We ran r2SCAN on InAlGa2P2Sb2 (P1) and found that its average bond length from Al to its 4 closest atoms is 2.532 Å.